| formula | symmetry | case | theory | remark | surface energy [J m-2] |
|---|---|---|---|---|---|
| ZrTiN | C2/m | (001) surface, 19.7 Å film | HSE06 | doubtful: it includes the strain energy of another functional's geometry | 1.86 |
| MgCd$_7$Te$_8$(100) surface | No. 216 | terminated by a half-occupied layer of Cd, with 4 Te beneath | r2SCAN+rVV10 | - | 0.45 |
| CaMgAg(100) surface | No. 62 | Ca-terminated, with Mg beneath | r2SCAN | - | 0.83 |
| MgHg$_4$Te$_5$(11$\bar{2}$0) surface | No. 160 | - | r2SCAN+rVV10 | - | 0.30 |
| B20 RuSi(201) surface | - | - | r2SCAN | - | 2.33 |
| PdTl$_2$F$_6$(110) surface | No. 225 | film thickness 12.1 Å | PBEsol | - | 0.11 |
| fluorite-type AuIn$_2$(111) surface | - | In-terminated, with Au beneath | r2SCAN | - | 0.65 |
| V3CrIr4 | P4/mmm | (111) surface | r2SCAN | - | 2.77 |